First-principles data

Formula; Space group; Case; Theory; Remark; Result
Ir (110)–1L-α-In2Se3 (octahedral In down) interface; -; -; r2SCAN+rVV10; the sheet didn't stay whole; "unrelaxed work of separation W_sep 2.72 J m-2; interlayer distance 2.11 Å; WF of the contact 4.94 eV; shift of the vacuum level caused by the 2D overlayer -0.766 eV"
hexagonal MgNi2Cu3; P6/mmm, No. 191; -; PET-OMat-S (machine-learned potential); -; bulk modulus B 120 GPa
MoWO6; P4mm; -1.6% uniaxial strain along [110]; rev-vdW-DF2; -; calculated E_g 0.19 eV
monoclinic SrSc2O4; P2_1/m, No. 11; -; r2SCAN; -; calculated E_g 4.39 eV